Simulation summary

[r2SCAN+rVV10] Ba2ErInS5 (space group Cmc21): electron effective mass along the a axis = 0.23 m_0, effective electron mass in the c direction = 0.39 m_0, conduction-band effective mass along b = 0.66 m_0
[r2SCAN meta-GGA] KNaThF6 (space group P-3): m_n* parallel to the (001) plane = 7.3 m_0
[r2SCAN meta-GGA] Li3Tm2ScSe6 (space group C2/m): conduction-band effective mass along b = 0.46 m_0, m_e* at 9° from a = 0.51 m_0, m_e* (9° from c*) = 0.71 m_0
[r2SCAN+rVV10] RbK2BiBr6 (space group R3): m_n* parallel to the (001) plane = 3.1 m_0, effective electron mass in the c direction = 1.8 m_0
[r2SCAN+U+rVV10] TlBiVI6 (space group P312): m_n* parallel to the (001) plane = 0.98 m_0, effective electron mass in the c direction = 0.63 m_0
[r2SCAN+rVV10] Zn2In2Se5 (space group R3m): m_n* parallel to the (001) plane = 0.081 m_0, effective electron mass in the c direction = 0.11 m_0
[r2SCAN+rVV10] RbTl2ZnBr5 (space group I4/mcm): m_n* parallel to the (001) plane = 0.57 m_0, effective electron mass in the c direction = 2.0 m_0
[r2SCAN+U+rVV10] Na2PbVBr6 (space group R3): m_n* parallel to the (001) plane = 1.1 m_0, effective electron mass in the c direction = 1.2 m_0
[r2SCAN meta-GGA] BaAg2PdF6 (space group C2/m): conduction-band effective mass along b = 1.8 m_0, effective electron mass in the c direction = 2.2 m_0
[r2SCAN+rVV10] C12H11Cl2HgNO3 (space group P-1): electron effective mass along the a axis = 2.1 m_0
[r2SCAN meta-GGA] ScZn3P3 (space group P63/mmc): m_n* parallel to the (001) plane = 0.52 m_0, effective electron mass in the c direction = 3.9 m_0
[r2SCAN+rVV10] C14H12Cl2Te2 (space group C2/c): effective electron mass in the c direction = 1.3 m_0, conduction-band effective mass along b = 5.2 m_0, electron effective mass perpendicular to the bc plane = 19 m_0
[r2SCAN+U] LaCeAl2O6 (space group P4/mmm): m_n* parallel to the (001) plane = 13 m_0
[r2SCAN meta-GGA] CsCaScF6 (space group Imma): electron effective mass along the a axis = 1.6 m_0, effective electron mass in the c direction = 14 m_0, conduction-band effective mass along b = 15 m_0
[r2SCAN+U+rVV10] MnSeO4·5H2O (space group P-1): effective electron mass along a direction 9° from [010] = 0.59 m_0, effective electron mass at 6° to the a* axis = 0.62 m_0, m_e* (7° from c*) = 0.70 m_0
[r2SCAN meta-GGA] CaAl2SiO6 (space group P21/c): m_e* (27° from c*) = 0.44 m_0, conduction-band effective mass along b = 0.46 m_0, electron effective mass along an axis tilted 2 degrees from [10−1] = 0.49 m_0